Computed values

According to r2SCAN, BaSrMgAs2 (space group Cmc21, orthorhombic) has a frequency of the lowest Γ-point optical mode (negative values denote imaginary frequencies) of 62.76 cm⁻¹, a one-third of the trace of the high-frequency dielectric tensor of 7.726 and a zero-frequency electronic refractive index (directional average) of 2.780.

At the PBEsol level, LiYSSe (space group R3m, rhombohedral) shows an E_form of -1.81 eV/atom.